* KV10S16 (P2/c): r²SCAN K 3p orbital occupancy per atom 6.0, centroid of the occupied K 3p PDOS (EF = 0) -13.94 eV, V 3d orbital occupancy per atom 3.7, centroid of the occupied V 3d PDOS (EF = 0) -2.38 eV, S 3p orbital occupancy per atom 4.6, centroid of the occupied S 3p PDOS (EF = 0) -3.70 eV
* LaFe2Co2B (Cmm2): r²SCAN Co 3d orbital occupancy per atom 7.8, centroid of the occupied Co 3d PDOS (EF = 0) -2.22 eV, B 2p orbital occupancy per atom 2.8, centroid of the occupied B 2p PDOS (EF = 0) -3.59 eV